Simulation summary

Compound & Space group & System & Theory & Remark & Result \\
\hline
cubic In3 S4 & No. 227 & evaluated at temperature T = 300 K & r2SCAN & - & median mean free path of heat-carrying phonons 4.7 nm; median group velocity v$_{g}$ of the heat carriers 1.5 km s⁻¹; median τ of heat-carrying phonons 2.9 ps \\
hexagonal Ag1 Sn1 Tm1 & No. 186 & - & r2SCAN & - & relative increase in electrical resistivity with temperature at 300 K 0.35 % per K; electrical resistivity at 77 K 5.5 μΩ-cm; 300 K resistivity of a 8 nm line along the most conductive of the three axes 74 μΩ-cm; current-weighted MFP at 300 K 27 nm; Drude momentum relaxation time at 300 K 41 fs; κ$_{el}$ at 300 K from the Wiedemann–Franz relation 26 W m-1 K-1 \\
orthorhombic Cu1 K1 Se3 Zr1 & No. 63 & CB electrons & r2SCAN + spin-orbit coupling & The undoped crystal's own electrons and holes change the coefficient by 10 μV/K or more up to 10¹⁹ per cm³ at 600 K and up to 10²⁰ at 900 K, and the second set's often at heavier doping and lower temperature too. Those values hang on the gap, and on giving electrons and holes the same relaxation time. r2SCAN usually makes a gap too narrow. HSE06 gives these bands a gap of 0.96 eV & (S²σ/τ)_max at T = 300 K 24 ×10¹⁰ W/(m K² s); (S²σ/τ)_max at T = 600 K 41 ×10¹⁰ W/(m K² s); (S²σ/τ)_max at T = 900 K 51 ×10¹⁰ W/(m K² s) \\
hexagonal Ir3 Pt3 Zr10 & No. 189 & - & r2SCAN & - & transverse contraction ratio 0.38; density ρ 11 g/cm^3; bulk modulus of elasticity 165 GPa \\
Ba2RhZn2 & C2/m & - & r2SCAN & - & unscreened Drude plasma energy 2.64 eV; minimum unscreened plasma energy over polarizations 2.42 eV; energy of the lowest plasmon mode 8.93 eV; Q$_{LSP}$ (−ε′/ε″) at 633 nm 0.17; percentage of solar radiation absorbed by an opaque slab 44 %; visible light transmission (VLT) through a 10 nm film 30 % \\
tetragonal Ho1 Sn2 Zn1 & No. 129 & - & r2SCAN & - & bulk modulus B 69 GPa \\
Y3Mg3Pd2Al & P-62m & - & r2SCAN & - & partial DOS of Y 4d states at E$_{F}$ per eV and Y atom 1.16; partial DOS of Pd 4d states at E$_{F}$ per eV and Pd atom 0.16; partial DOS of Al 3p states at E$_{F}$ per eV and Al atom 0.87 \\
C8H9NO2S & P-1 & - & HSE06 & - & calculated direct gap E$_{g}$^dir 4.23 eV; calculated band gap including spin-orbit coupling 4.20 eV \\